Computed values

Compound & Space group & Functional & Result \\
\hline
CdSnSbP & Cc & r2SCAN+rVV10 & Cd-site Vzz 5.23 ×10²¹ V/m²; asymmetry parameter η of the Cd EFG tensor 0.96; Sn-site Vzz -1.14 ×10²¹ V/m²; asymmetry parameter η of the Sn EFG tensor 0.53; Sb-site Vzz -26.4 ×10²¹ V/m²; asymmetry parameter η of the Sb EFG tensor 0.61 \\
Al3 Sc12 Y1 & P4/mmm & DFT-r2SCAN & Y-site Vzz -3.61 ×10²¹ V/m²; asymmetry parameter η of the Y EFG tensor 0.00 \\
As4 Cr1 Fe1 & P2/m & DFT-r2SCAN & Cr-site Vzz -3.51 ×10²¹ V/m²; asymmetry parameter η of the Cr EFG tensor 0.14; Cr NQCC (absolute value) 12.7 MHz; position of the highest-frequency peak in the chromium NQR spectrum 6.39 MHz; Fe-site Vzz -9.55 ×10²¹ V/m²; asymmetry parameter η of the Fe EFG tensor 0.91 \\
Cl6 Cs2 Cu1 Ru1 & P-3m1 & r2SCAN+rVV10 & Cs-site Vzz 3.31 ×10²¹ V/m²; asymmetry parameter η of the Cs EFG tensor 0.00; Cs NQCC (absolute value) 0.274 MHz; position of the highest-frequency peak in the cesium NQR spectrum 0.059 MHz; Cu-site Vzz 7.37 ×10²¹ V/m²; asymmetry parameter η of the Cu EFG tensor 0.00 \\
Ba1 Mn1 O6 Sr1 W1 & F-43m & r2SCAN+U & Ba-site Vzz 0.00 ×10²¹ V/m²; Sr-site Vzz 0.00 ×10²¹ V/m²; Mn-site Vzz -0.01 ×10²¹ V/m²; asymmetry parameter η of the Mn EFG tensor 0.00; Mn NQCC (absolute value) 0.077 MHz; position of the highest-frequency peak in the manganese NQR spectrum 0.023 MHz \\
Mg2 S8 Ti3 V1 & Cm & DFT-r2SCAN & V-site Vzz -0.47 ×10²¹ V/m²; asymmetry parameter η of the V EFG tensor 0.73; V NQCC (absolute value) 0.591 MHz; position of the highest-frequency peak in the vanadium NQR spectrum 0.119 MHz \\
Ca2 N6 Si2 Sr3 & C2/c & DFT-r2SCAN & Ca-site Vzz 5.39 ×10²¹ V/m²; asymmetry parameter η of the Ca EFG tensor 0.34; Ca NQCC (absolute value) 5.32 MHz; position of the highest-frequency peak in the calcium NQR spectrum 1.13 MHz; Si-site Vzz 3.08 ×10²¹ V/m²; asymmetry parameter η of the Si EFG tensor 0.69 \\
Hf5 Te4 & I4/m & DFT-r2SCAN & Te-site Vzz 7.86 ×10²¹ V/m²; asymmetry parameter η of the Te EFG tensor 0.27 \\
Cu10 Fe2 S13 Sb4 & I-42m & DFT-r2SCAN & Fe-site Vzz -3.58 ×10²¹ V/m²; asymmetry parameter η of the Fe EFG tensor 0.21; Sb-site Vzz -23.8 ×10²¹ V/m²; asymmetry parameter η of the Sb EFG tensor 0.35; Sb NQCC (absolute value) 313 MHz; position of the highest-frequency peak in the antimony NQR spectrum 91.8 MHz \\
Al12 Ti1 & Im-3 & DFT-r2SCAN & Ti-site Vzz 0.00 ×10²¹ V/m²; Al-site Vzz -1.71 ×10²¹ V/m²; asymmetry parameter η of the Al EFG tensor 0.47; Al NQCC (absolute value) 6.07 MHz; position of the highest-frequency peak in the aluminum NQR spectrum 1.75 MHz \\
Cr4 Ga1 W1 & F-43m & DFT-r2SCAN & W-site Vzz 0.00 ×10²¹ V/m²; Cr-site Vzz -4.97 ×10²¹ V/m²; asymmetry parameter η of the Cr EFG tensor 0.00; Cr NQCC (absolute value) 18.0 MHz; position of the highest-frequency peak in the chromium NQR spectrum 9.01 MHz; Ga-site Vzz 0.00 ×10²¹ V/m² \\
LaAgSn & P-6m2 & DFT-r2SCAN & Sn-site Vzz 7.66 ×10²¹ V/m²; asymmetry parameter η of the Sn EFG tensor 0.00 \\
Na6 O6 Os1 & R-3 & DFT-r2SCAN & Na-site Vzz -2.01 ×10²¹ V/m²; asymmetry parameter η of the Na EFG tensor 0.53; Na NQCC (absolute value) 5.06 MHz; position of the highest-frequency peak in the sodium NQR spectrum 2.65 MHz; O-site Vzz 7.68 ×10²¹ V/m²; asymmetry parameter η of the O EFG tensor 0.22 \\
antiperovskite Li3HTe & - & DFT-r2SCAN & Li-site Vzz -0.06 ×10²¹ V/m²; asymmetry parameter η of the Li EFG tensor 0.00; Li NQCC (absolute value) 0.058 MHz; position of the highest-frequency peak in the lithium NQR spectrum 0.029 MHz; H-site Vzz 0.00 ×10²¹ V/m²; Te-site Vzz 0.00 ×10²¹ V/m² \\
Rb4Cd3SnCl12 & Im-3m & r2SCAN+rVV10 & Rb-site Vzz 0.77 ×10²¹ V/m²; asymmetry parameter η of the Rb EFG tensor 0.00; Rb NQCC (absolute value) 2.50 MHz; position of the highest-frequency peak in the rubidium NQR spectrum 1.25 MHz; Cd-site Vzz -3.16 ×10²¹ V/m²; asymmetry parameter η of the Cd EFG tensor 0.00 \\
CaAg2Ga5 & Immm & DFT-r2SCAN & Ca-site Vzz 0.79 ×10²¹ V/m²; asymmetry parameter η of the Ca EFG tensor 0.98; Ca NQCC (absolute value) 0.775 MHz; position of the highest-frequency peak in the calcium NQR spectrum 0.149 MHz; Ag-site Vzz 4.60 ×10²¹ V/m²; asymmetry parameter η of the Ag EFG tensor 0.11 \\
Bi6 Ca2 In1 & C2/m & r2SCAN+rVV10 & Ca-site Vzz 0.46 ×10²¹ V/m²; asymmetry parameter η of the Ca EFG tensor 0.12; Ca NQCC (absolute value) 0.456 MHz; position of the highest-frequency peak in the calcium NQR spectrum 0.098 MHz; In-site Vzz 5.21 ×10²¹ V/m²; asymmetry parameter η of the In EFG tensor 0.72 \\
Au1 Bi1 Se3 Sr1 & P21/m & r2SCAN+rVV10 & Sr-site Vzz -1.01 ×10²¹ V/m²; asymmetry parameter η of the Sr EFG tensor 0.24; Sr NQCC (absolute value) 7.46 MHz; position of the highest-frequency peak in the strontium NQR spectrum 1.24 MHz; Bi-site Vzz -13.8 ×10²¹ V/m²; asymmetry parameter η of the Bi EFG tensor 0.38 \\
Ga5 Sr5 Zn2 & C2/m & DFT-r2SCAN & Zn-site Vzz 7.21 ×10²¹ V/m²; asymmetry parameter η of the Zn EFG tensor 0.60; Zn NQCC (absolute value) 21.3 MHz; position of the highest-frequency peak in the zinc NQR spectrum 6.01 MHz \\
Ca1 Mn1 Mo2 O8 & I-4m2 & r2SCAN+U & Ca-site Vzz 4.79 ×10²¹ V/m²; asymmetry parameter η of the Ca EFG tensor 0.00; Ca NQCC (absolute value) 4.73 MHz; position of the highest-frequency peak in the calcium NQR spectrum 1.01 MHz; Mn-site Vzz 3.97 ×10²¹ V/m²; asymmetry parameter η of the Mn EFG tensor 0.00 \\
C24H20BRb & I-42m & r2SCAN+rVV10 & Rb-site Vzz -2.35 ×10²¹ V/m²; asymmetry parameter η of the Rb EFG tensor 0.00; Rb NQCC (absolute value) 7.58 MHz; position of the highest-frequency peak in the rubidium NQR spectrum 3.79 MHz; B-site Vzz 0.041 ×10²¹ V/m²; asymmetry parameter η of the B EFG tensor 0.00 \\
Ga1 La2 Zn3 & Fmmm & DFT-r2SCAN & Ga-site Vzz 3.13 ×10²¹ V/m²; asymmetry parameter η of the Ga EFG tensor 0.32; Ga NQCC (absolute value) 12.9 MHz; position of the highest-frequency peak in the gallium NQR spectrum 6.58 MHz \\
C1 In1 Ta3 & Cmcm & DFT-r2SCAN & In-site Vzz 18.0 ×10²¹ V/m²; asymmetry parameter η of the In EFG tensor 0.62; In NQCC (absolute value) 336 MHz; position of the highest-frequency peak in the indium NQR spectrum 54.3 MHz; C-site Vzz 1.47 ×10²¹ V/m²; asymmetry parameter η of the C EFG tensor 0.15 \\
W4BeB3 & Pmm2 & DFT-r2SCAN & Be-site Vzz -0.06 ×10²¹ V/m²; asymmetry parameter η of the Be EFG tensor 0.71; Be NQCC (absolute value) 0.078 MHz; position of the highest-frequency peak in the beryllium NQR spectrum 0.042 MHz \\
Be1 K1 Te3 Ti1 & P21/m & r2SCAN+rVV10 & K-site Vzz -0.52 ×10²¹ V/m²; asymmetry parameter η of the K EFG tensor 0.99; K NQCC (absolute value) 0.757 MHz; position of the highest-frequency peak in the potassium NQR spectrum 0.436 MHz; Be-site Vzz -0.12 ×10²¹ V/m²; asymmetry parameter η of the Be EFG tensor 0.11 \\
Nb1 Sb1 Ta2 & P42/mmc & DFT-r2SCAN & Ta-site Vzz -8.79 ×10²¹ V/m²; asymmetry parameter η of the Ta EFG tensor 0.17; Ta NQCC (absolute value) 674 MHz; position of the highest-frequency peak in the tantalum NQR spectrum 144 MHz; Nb-site Vzz 0.50 ×10²¹ V/m²; asymmetry parameter η of the Nb EFG tensor 0.00 \\
elpasolite Rb2NaErF6 & - & DFT-r2SCAN & Rb-site Vzz 0.00 ×10²¹ V/m²; Na-site Vzz 0.00 ×10²¹ V/m²; Er-site Vzz 0.00 ×10²¹ V/m² \\
Ag5 Ca1 Ga2 & Immm & DFT-r2SCAN & Ca-site Vzz -1.47 ×10²¹ V/m²; asymmetry parameter η of the Ca EFG tensor 0.44; Ca NQCC (absolute value) 1.45 MHz; position of the highest-frequency peak in the calcium NQR spectrum 0.305 MHz; Ga-site Vzz 5.90 ×10²¹ V/m²; asymmetry parameter η of the Ga EFG tensor 0.30 \\
Nb1 S4 Te1 & P-1 & r2SCAN+rVV10 & Nb-site Vzz -8.02 ×10²¹ V/m²; asymmetry parameter η of the Nb EFG tensor 0.05; Nb NQCC (absolute value) 62.0 MHz; position of the highest-frequency peak in the niobium NQR spectrum 10.3 MHz; Te-site Vzz -80.2 ×10²¹ V/m²; asymmetry parameter η of the Te EFG tensor 0.10 \\
Au1 Pt1 Y1 & Cmcm & DFT-r2SCAN & Y-site Vzz 3.98 ×10²¹ V/m²; asymmetry parameter η of the Y EFG tensor 0.23 \\
Au3 Ga1 Zn4 & P4/mmm & DFT-r2SCAN & Ga-site Vzz -6.25 ×10²¹ V/m²; asymmetry parameter η of the Ga EFG tensor 0.00; Ga NQCC (absolute value) 25.9 MHz; position of the highest-frequency peak in the gallium NQR spectrum 12.9 MHz \\
Au1 Pd6 Zn1 & P4/mmm & DFT-r2SCAN & Zn-site Vzz -0.39 ×10²¹ V/m²; asymmetry parameter η of the Zn EFG tensor 0.00; Zn NQCC (absolute value) 1.15 MHz; position of the highest-frequency peak in the zinc NQR spectrum 0.344 MHz \\